Simulation summary

We ran DFT (PBEsol) on Mn2Co3Si [P63/mmc] and found that its net moment per formula unit is 9.19 μB. We ran WC on Co2RuNi2Al5 [P4mm] and found that its magnetic moment is 0.28 μB per formula unit. When Li7MoTc5O24 [Pmn21] is calculated with r2SCAN meta-GGA, the total magnetic moment per formula unit is 0.00 μB. We ran r2SCAN meta-GGA on BiAuO3 [Pbcm] and found that its total spin moment is 0.00 μB/formula unit. When AgNi2SnTe2 [P63/mmc] is calculated with r2SCAN meta-GGA, the magnetic moment is 0.00 μB per formula unit. We ran HSE06 hybrid DFT on ScTi2NiO6 [R3] (remark: doubtful; another spin order may be lower) and found that its magnetic moment per formula unit is 1.0 μB. When Na8O(PO4)2 [R-3] is calculated with r2SCAN meta-GGA, the total spin moment per formula unit is 0.00 μB. When ZnGaS2Cl [P-3m1] is calculated with r²SCAN+rVV10, the net moment is 0.00 μB per formula unit. When Cu2ZnSiTe4 [Pna21] is calculated with HSE06 hybrid DFT, the net moment per formula unit is 0.00 μB. We ran r2SCAN meta-GGA on Rb3LaF6 [P21/c] and found that its net magnetic moment is 0.00 μB per formula unit. When SrICl [Pnma] is calculated with r2SCAN meta-GGA, the magnetic moment is 0.00 μB/formula unit. When Cd4BeTe5 [I-4] is calculated with r²SCAN+rVV10, the total spin moment is 0.00 μB/formula unit. We ran r²SCAN+rVV10 on CoCrS2 [P-4m2] and found that its net magnetic moment is 0.00 μB/formula unit. We ran r²SCAN+rVV10 on CsLi(N3)2 [P21/m] and found that its net moment per formula unit is 0.00 μB. When Sc2CrSi2 [C2/m] is calculated with r2SCAN meta-GGA, the magnetic moment is 0.00 μB per formula unit. We ran r²SCAN+U on Ra4GdMn3O12 [R-3m] and found that its net moment per formula unit is 15.01 μB.